VCrMn (space group I4mm) | DFT-r2SCAN | total magnetic moment per atom: 0.0 μB/atom
MgLa2Y (space group P4mm), (001) plane strained biaxially by +0.8% | MACE-MPA-0 (machine-learned potential) | lowest zone-center optical phonon frequency (negative if imaginary): 60.54 cm⁻¹
tantalum nitride (11-20) (P-62m)/hexagonal BaAgSb(11-20) stack | r2SCAN+rVV10 with HSE06 band edges (remark: this method failed a lab check: a barrier's change between two metals on one substrate) | Schottky barrier height for electrons: 0.519 eV
Fe8Ag (space group I4/mmm), -3.6% biaxial (001) strain at constant perpendicular cell length | PET-OMat-S (machine-learned potential) | strain energy per atom: 25.45 meV atom⁻¹ | average in-plane stress (σxx + σyy)/2 (tensile > 0): -3.941 GPa